Computed values

[r²SCAN] InO (space group I4/mmm): volume of the unit cell = 145.7 Å³, number of atoms in the cell = 8
[r²SCAN] hexagonal Nb3FeS6 (space group #182): volume of the unit cell (20 atoms) = 357.2 Å³
[r²SCAN+rVV10] orthorhombic GaCaP (space group #62): volume of the unit cell = 257.8 Å³, number of atoms in the cell = 12
[r²SCAN+rVV10] monoclinic AlNa3Te3 (space group #14): volume of the unit cell = 855.4 Å³, number of atoms in the cell = 28
[WC] cubic Ni3Au (space group #221): volume of the unit cell = 49.01 Å³, number of formula units Z = 1, volume per atom = 12.25 Å³
[mBEEF] tetragonal AgSnSr2N (space group #123): volume of the unit cell (Z = 1) = 126.4 Å³
[r²SCAN] cubic RhZrLiGe (space group #216): volume of the unit cell (16 atoms) = 241.0 Å³
[rev-vdW-DF2] trigonal Ge3Si5C5Sn3 (space group #156): volume of the unit cell (16 atoms) = 262.8 Å³
[MACE-MPA-0 (machine-learned potential)] tetragonal rubidium tetrafluoroaurate(III) (space group #123): volume of the unit cell = 119.5 Å³, number of formula units Z = 1
[LDA] Rb3VTe4 (space group I-43m): volume of the unit cell = 595.3 Å³, number of formula units Z = 2
[r²SCAN] orthorhombic Ba2SbN3 (space group #36): volume of the unit cell (Z = 4) = 447.6 Å³, volume per atom = 18.65 Å³
[r²SCAN+rVV10] Na2CaRuCl8 (space group P2/m): volume of the unit cell (Z = 1) = 298.0 Å³
[HSE06] monoclinic CsSbSe2 (space group #14): volume of the unit cell (16 atoms) = 600.8 Å³
[PBEsol+D3(BJ)] hexagonal In2C (space group #194): volume of the unit cell (Z = 2) = 107.5 Å³
[MS-PBEl] TiSiO4 (space group I-4m2): volume of the unit cell = 123.1 Å³, number of atoms in the cell = 12
[r²SCAN+rVV10] hexagonal V2Ba3Se3S4 (space group #173): volume of the unit cell (Z = 2) = 651.8 Å³, volume per atom = 27.16 Å³
[r²SCAN] orthorhombic Au3Nb13 (space group #38): volume of the unit cell = 571.5 Å³, number of atoms in the cell = 32
[r²SCAN] tetragonal VNb8 (space group #139): volume of the unit cell = 315.4 Å³, number of formula units Z = 2, volume per atom = 17.52 Å³
[r²SCAN+rVV10] BiMg2HgAl5Te9 (space group P1): volume of the unit cell = 578.9 Å³, number of atoms in the cell = 18
[HSE06] tetragonal Ga6P2As3Sb (space group #115): volume of the unit cell (12 atoms) = 275.7 Å³
[r²SCAN] tetragonal Ga2HgCoSr (space group #123): volume of the unit cell = 106.9 Å³, number of atoms in the cell = 5
[r²SCAN] Sc2InGaN4 (space group P2/m): volume of the unit cell = 90.37 Å³, number of atoms in the cell = 8
[revPBE] cubic perovskite GeTiO3: volume of the unit cell = 59.32 Å³, number of atoms in the cell = 5
[N12] SrNiGe3 (space group I4mm): volume of the unit cell (10 atoms) = 182.9 Å³
[r²SCAN] monoclinic PtMg2Si2 (space group #12): volume of the unit cell = 340.8 Å³, number of atoms in the cell = 20
[PET-OMat-S (machine-learned potential)] rhombohedral PbPt2Ti2Si (space group #160): volume of the unit cell (hexagonal axes) = 344.1 Å³, number of formula units Z = 3, volume per atom = 19.12 Å³
[r²SCAN] tetragonal PdNi2Si2 (space group #127): volume of the unit cell = 118.9 Å³, number of atoms in the cell = 10
[r²SCAN+U] monoclinic CoZn2TeO6 (space group #15): volume of the unit cell = 1355 Å³, number of atoms in the cell = 120, volume per atom = 11.29 Å³
[PBE+D3] Hg2SSe (space group P3m1): volume of the unit cell = 333.5 Å³, number of atoms in the cell = 12
[r²SCAN-L] PtIr2Cu3 (space group P-6m2): volume of the unit cell (Z = 1) = 82.03 Å³, volume per atom = 13.67 Å³
[MACE-MPA-0 (machine-learned potential)] paraelectric lithium metaniobate: volume of the unit cell (hexagonal axes, Z = 6) = 334.9 Å³
[r²SCAN+rVV10] orthorhombic VCoCl4 (space group #63): volume of the unit cell (Z = 4) = 512.2 Å³